First-principles data

Sn$_2$Pb$_3$Ca$_2$Sb in P$\bar{4}$m2 was studied in PET-OMat-S (machine-learned potential), where its unit cell volume (8 atoms) equals 233.8 Å³.

Bi$_5$La$_3$Li in P6$_3$/mcm was studied in r2SCAN+rVV10, where its unit cell volume equals 537.7 Å³, its number of atoms in the cell equals 18 and its volume per atom equals 29.87 Å³.

Within MACE-MPA-0 (machine-learned potential), Lu2PdAg in P4/mmm is found to have a unit cell volume of 86.43 Å³ and a number of formula units Z of 1.

Within DFT (r2SCAN), SrPt6B4 in P-3m1 is found to have a unit cell volume of 172.9 Å³ and a number of formula units Z of 1.

Mn$_2$TaTi in P4/mmm was studied in DFT (r2SCAN), where its unit cell volume equals 54.68 Å³, its number of atoms in the cell equals 4 and its volume per atom equals 13.67 Å³.

Within r2SCAN+D3(BJ)+SOC, Al$_3$Ag$_2$ in P$\bar{3}$m1 is found to have a unit cell volume (5 atoms) of 86.44 Å³.

V$_3$S$_4$ in P6$_3$/m was studied in DFT (r2SCAN), where its unit cell volume (14 atoms) equals 257.6 Å³.

Within r2SCAN0, rock-salt AgF is found to have a unit cell volume (8 atoms) of 119.2 Å³.